First-principles data

Task: estimate the optB86b-vdW result for TaW2MoS8 (Pmm2).
Answer: volume of the conventional unit cell 219.1 Å³, number of formula units Z 1 and volume per atom 18.26 Å³

Task: estimate the PET-MAD-S 1.6 (machine-learned potential) result for AgAl (R-3m).
Answer: volume of the conventional unit cell (hexagonal axes, 6 atoms) 98.92 Å³ and volume per atom 16.49 Å³

Task: estimate the DFT (LDA) result for CoCuIn (P3m1).
Answer: volume of the conventional unit cell (Z = 2) 79.26 Å³ and volume per atom 13.21 Å³

Q: What does DFT-PBE give for HfTaN2 (P4/mmm)?
A: The volume of the conventional unit cell (Z = 1) is 44.79 Å³.

Task: estimate the PET-OMAD-S (machine-learned potential) result for CaInAs (R3m).
Answer: volume of the conventional unit cell (hexagonal axes) 239.8 Å³, number of atoms in the cell 9 and volume per atom 26.64 Å³

Task: estimate the DFT-r2SCAN result for HfNb2AlC2 (P63/mmc).
Answer: volume of the conventional unit cell (Z = 2) 166.3 Å³

Q: What does DFT-PBEsol give for NaGaTe2 (I-42d)?
A: The volume of the conventional unit cell (Z = 4) is 528.5 Å³.

Q: What does BLYP give for TiIrHgAl (F-43m)?
A: The volume of the conventional unit cell (Z = 4) is 275.8 Å³.

Q: What does DFT-r2SCAN give for NaLuTi2O6 (Pmn21)?
A: The volume of the conventional unit cell is 215.4 Å³, the number of formula units Z is 2 and the volume per atom is 10.77 Å³.

Task: estimate the DFT-r2SCAN result for Sc3NiH4 (P4/mmm).
Answer: volume of the conventional unit cell 85.60 Å³ and number of atoms in the cell 8

Task: estimate the DFT-PBEsol result for Ba3Pb3Sr2Ta4O18 (P-6).
Answer: volume of the conventional unit cell 481.2 Å³, number of atoms in the cell 30 and volume per atom 16.04 Å³

Q: What does r²SCAN+rVV10 give for C24H48N2O2 (P-1)?
A: The volume of the conventional unit cell (Z = 1) is 551.8 Å³.